compound, symmetry, case, theory, VBM depth below vacuum [eV]
Al1 Ga3 P4, "I-42m, #121", "(110) surface plane, Ga2P2-terminated, with GaAlP2 beneath, from the bulk band edges", HSE, 5.90
Br5 Ge2 Na1, "C2, #5", (10-1) surface plane, r2SCAN+rVV10, 6.01